formula	space group	functional	remark	unit cell volume (Z = 4) [Å³]
L21 MnFe2Ga	Fm-3m	DFT (LDA)	not the ground state	171.5